Calculated properties

[r²SCAN] Au-substituted Co3Sn2 (4 of 12 Co sites) (remark: it fails the test of stability): relative volume of formation = -8.74 %, formation enthalpy = 0.0110 eV/atom, energy above the convex hull of competing phases = 0.11 eV/atom
[r²SCAN] silver orthoborate (Ag3BO3) in R32: E_hull = 58 meV per atom, cohesive energy of the solid = 4.30 eV/atom, density of states at the Fermi level = 0.14 per eV per atom, band-structure Sommerfeld coefficient γ_band = 2.24 mJ/(mol K²), ρ = 6.79 g/cm³
[PBEsol+DMFT] RhFeBaP2 in I-4m2, (1 0 0) surface plane, 7.7 Å thin film (remark: doubtful: the result may have an error that comes from the set-up or the analysis): Sommerfeld constant = 29.940 mJ/(mol K²)
[r²SCAN] YRh2B2 in I4/mmm: E_hull = 39 meV per atom, cohesive energy of the solid = 6.22 eV/atom, density of states at the Fermi level = 0.25 per eV per atom, band-structure Sommerfeld coefficient γ_band = 2.95 mJ/(mol K²), ρ = 7.65 g/cm³
[r2SCAN+rVV10, harmonic, at constant volume] Al4La in I4/mmm: harmonic phonon specific heat Cph at 298 K using the r2SCAN functional = 113.0 J/(mol K)
[r²SCAN] AlInMg5 in C2/c: E_hull = 94 meV per atom, cohesive energy of the solid = 2.05 eV/atom, density of states at the Fermi level = 0.35 per eV per atom, band-structure Sommerfeld coefficient γ_band = 5.81 mJ/(mol K²), ρ = 2.81 g/cm³
[r²SCAN] Mo5Ta6Si in Immm: E_hull = 79 meV per atom, cohesive energy of the solid = 6.94 eV/atom, density of states at the Fermi level = 0.51 per eV per atom, band-structure Sommerfeld coefficient γ_band = 14.5 mJ/(mol K²), ρ = 13.37 g/cm³, SOC-corrected formation energy = -0.233 eV/atom
[r²SCAN] Y3Ge5 in Fdd2: E_hull = 0.0 meV per atom, cohesive energy of the solid = 4.74 eV/atom, density of states at the Fermi level = 0.35 per eV per atom, band-structure Sommerfeld coefficient γ_band = 6.72 mJ/(mol K²), ρ = 6.08 g/cm³